Computed values

## In₁₇.₁Zn₁₆.₇Hf₇.₉O₅₈.₂ glass
r²SCAN+rVV10 results
remark: a learned potential made the glass
electronic dielectric constant: 4.35
static dielectric constant: 17.8

## TiAl3-type TaPd₃
r2SCAN results
elastic Debye temperature: 350.6 K

## Sr₂Zn₃Ga₄Si (P-4m2), -1.6% isotropic strain within the (001) plane
PBEsol results
volume: 19.2 Å³ per atom

## Ce₃GaO (Pm-3m)
HSE06 results
net moment: 0.64 μB per atom

## A-type yttrium oxide (P-3m1), sulfur on the oxygen site (SO), 1a position (0, 0, 0), optimal growth conditions for forming this defect
r²SCAN with HSE06 band edges results
remark: further charges may be stable
formation energy with Fermi level at valence band top (charge 0): 1.29 eV

## Tl₂BaBe₂F₈ (R-3m)
r²SCAN+rVV10 results
energy above hull: 6 meV/atom
cohesive energy: 4.94 eV/atom
density: 6.20 g/cm³
formation energy with spin-orbit coupling: -3.230 eV/atom

## Na₂PuBr₅ (Cmcm)
r²SCAN+rVV10 results
electron density of states mass: 6.8 m_e
effective density of conduction states at 300 K: 4.5e+20 per cm³
distance to the next conduction band of its spin: 0.00 eV
distance to the conduction bottom of the other spin: 1.66 eV
hole density of states mass: 17 m_e
effective density of valence states at 300 K: 1.7e+21 per cm³

## CdBr2 (R-3m), sheet, 4 layers
r²SCAN+rVV10 results
cleavage energy: 0.21 J/m²

## Cs₂RbAuF₆ (Fm-3m)
r2SCAN results
sizes of spin moments (with spin-orbit coupling, Au): 1.00 μB

## CrVO₃ (P1)
r²SCAN+U results
electron mass (at 23° from the normal to the bc plane): 16 m_e
electron mass (at 25° from b): 28 m_e
electron mass (at 10° from the normal to the ab plane): 39 m_e

## In3GaSb4 (P-43m), (210) surface, ending in half a plane of InGa over Sb
r²SCAN+rVV10 results
outer atoms move out from slab middle (In): -0.83 Å
outer atoms move out from slab middle (Ga): -1.27 Å

## Ti3NiRhIrGa3 (P-6)
r2SCAN results
mean Bader basin volume (Ti): 9.8 Å³
mean Bader basin volume (Ni): 14.3 Å³
mean Bader basin volume (Rh): 20.3 Å³
mean Bader basin volume (Ir): 22.2 Å³
mean Bader basin volume (Ga): 14.7 Å³

## SrCa₅O₆ (C2/m), lithium on the strontium site (LiSr)
r²SCAN with HSE06 band edges results
unpaired electrons (charge +2): 1
unpaired electrons (charge +1): 0.00
unpaired electrons (charge 0): 1
unpaired electrons (charge -1): 0.00

## HfZr₂N₄(001) surface (Cmcm)
r²SCAN+rVV10 results
remark: may be polar
surface energy: 2.00 J/m²

## CrMnRuSb (F-43m)
r2SCAN results
permittivity at 633 nm (ε1): 14
permittivity at 633 nm (ε2): 18

## PbCo₂(HPO₃)₃ (Cm)
r²SCAN+U results
bulk modulus: 79 GPa